## ordered Mg0.125Zn0.875Se (No. 216), titanium substitutional on magnesium
HSE06 results
remark: further charges may be stable
zero-phonon line (ZPL) for hole capture at q = 0: 1.49 eV
lattice reorganization energy λ (h⁺ capture, initial q = 0): 0.30 eV
average phonon energy for hole capture in charge state 0: 26 meV
Huang–Rhys factor (lower bound) for hole capture in the 0 charge state: 11.4
classical hole capture barrier (q = 0): 1.21 eV
luminescence peak if a centre of charge 0 captures a hole radiatively: 1.20 eV

## MnCu6La4S10 (No. 2)
r2SCAN + spin-orbit coupling results
magnetocrystalline anisotropy constant: 0.033 MJ/m³
magnetic anisotropy energy (MAE): 0.083 meV per magnetic atom